Calculated properties

Calculations on Zn3Mn2Ta6O20 (zinc manganese tantalum oxide) (P1) with HSE06 yield a largest absolute integrated magnetization in any Mn atomic sphere of 4.19 μB.